Calculated properties

With r2SCAN+rVV10, we obtain for K3La2USe6 (space group C2/m, No. 12) an electron DOS mass mde of 1.5 m₀, a conduction-band effective DOS at room temperature of 4.5e+19 cm⁻³, a gap to the next-higher conduction band in the same spin channel of 0.21 eV, a hole effective mass of 32 m₀, a m*_DOS,h of 16 m₀ and a VB effective density of states at room temperature of 1.6e+21 cm⁻³. Calculations on Ni5P6TeO24 (space group R3, No. 146) with r2SCAN+U yield an electron DOS mass mde of 6.1 m₀, a conduction-band effective DOS at room temperature of 3.8e+20 cm⁻³, a gap to the next-higher conduction band in the same spin channel of 0.09 eV, a hole effective mass of 11 m₀, a m*_DOS,h of 8.4 m₀ and a VB effective density of states at room temperature of 6.1e+20 cm⁻³. Calculations on NaLiTcO4 (space group Cmcm, No. 63) with r2SCAN yield an electron DOS mass mde of 17 m₀, a conduction-band effective DOS at room temperature of 1.8e+21 cm⁻³, a gap to the next-higher conduction band in the same spin channel of 0.39 eV, a hole effective mass of 20 m₀, a m*_DOS,h of 25 m₀ and a VB effective density of states at room temperature of 3.2e+21 cm⁻³. With r2SCAN, we obtain for KSnF5 (space group C2/c) an electron DOS mass mde of 0.82 m₀, a conduction-band effective DOS at room temperature of 1.8e+19 cm⁻³, a splitting between the lowest and second-lowest conduction bands of 2.05 eV, a hole effective mass of 37 m₀, a m*_DOS,h of 21 m₀ and a VB effective density of states at room temperature of 2.3e+21 cm⁻³. With r2SCAN+U, we obtain for Co2O(CO3)2 (space group C2) an electron DOS mass mde of 19 m₀, a conduction-band effective DOS at room temperature of 2.1e+21 cm⁻³, a gap to the next-higher conduction band in the same spin channel of 0.06 eV, a hole effective mass of 8.4 m₀, a m*_DOS,h of 11 m₀ and a VB effective density of states at room temperature of 8.8e+20 cm⁻³. With r2SCAN+rVV10, we obtain for C9H11Cl2NO2 (space group C2/m, No. 12) an electron DOS mass mde of 9.9 m₀, a conduction-band effective DOS at room temperature of 7.8e+20 cm⁻³, a splitting between the lowest and second-lowest conduction bands of 0.00 eV, a hole effective mass of 19 m₀, a m*_DOS,h of 15 m₀ and a VB effective density of states at room temperature of 1.4e+21 cm⁻³. Calculations on Cs4CaMg3F12 (space group R-3m) with r2SCAN yield an electron DOS mass mde of 0.46 m₀, a conduction-band effective DOS at room temperature of 7.8e+18 cm⁻³, a splitting between the lowest and second-lowest conduction bands of 1.18 eV, a hole effective mass of 26 m₀, a m*_DOS,h of 20 m₀ and a VB effective density of states at room temperature of 2.2e+21 cm⁻³. Calculations on Mg2InPN4 (space group Pmn21) with r2SCAN yield an electron DOS mass mde of 0.31 m₀, a conduction-band effective DOS at room temperature of 4.2e+18 cm⁻³, a splitting between the lowest and second-lowest conduction bands of 1.39 eV, a hole effective mass of 2.0 m₀, a m*_DOS,h of 4.3 m₀ and a VB effective density of states at room temperature of 2.3e+20 cm⁻³. With r2SCAN+rVV10, we obtain for ordered RbYTe1.5Se0.5 (space group P3m1, No. 156) an electron DOS mass mde of 1.3 m₀, a conduction-band effective DOS at room temperature of 3.9e+19 cm⁻³, a splitting between the lowest and second-lowest conduction bands of 0.19 eV, a hole effective mass of 0.61 m₀, a m*_DOS,h of 1.6 m₀ and a VB effective density of states at room temperature of 5.1e+19 cm⁻³. Calculations on lead nickel tungstate (space group Fm-3m, No. 225) with r2SCAN+U yield an electron DOS mass mde of 5.9 m₀, a conduction-band effective DOS at room temperature of 3.6e+20 cm⁻³, a gap to the next-higher conduction band in the same spin channel of 0.00 eV, a hole effective mass of 1.0 m₀, a m*_DOS,h of 2.8 m₀ and a VB effective density of states at room temperature of 1.1e+20 cm⁻³. With r2SCAN+rVV10, we obtain for NaInPu2Cl8 (space group P2/m) an electron DOS mass mde of 21 m₀, a conduction-band effective DOS at room temperature of 2.3e+21 cm⁻³, a gap to the next-higher conduction band in the same spin channel of 0.17 eV, a m*_DOS,h of 21 m₀, a VB effective density of states at room temperature of 2.4e+21 cm⁻³ and a splitting between the top valence band and the next same-spin band of 0.01 eV. With r2SCAN+rVV10, we obtain for tungsten oxytetrabromide (space group I4, No. 79) an electron DOS mass mde of 1.5 m₀, a conduction-band effective DOS at room temperature of 4.6e+19 cm⁻³, a splitting between the lowest and second-lowest conduction bands of 0.52 eV, a hole effective mass of 2.9 m₀, a m*_DOS,h of 7.7 m₀ and a VB effective density of states at room temperature of 5.3e+20 cm⁻³.